First-principles data

MS2 gives Ba3GeS5 in Pnma a conventional cell volume of 997.9 Å³ and a number of formula units Z of 4. DFT-PBEsol predicts that K2HgSnSe4 in I-42m has a volume of the conventional unit cell (16 atoms) of 445.8 Å³.